First-principles data

Within DFT-LDA, BaZnVO4 (space group I4mm) is found to have a volume of the conventional unit cell (Z = 2) of 188.2 Å³.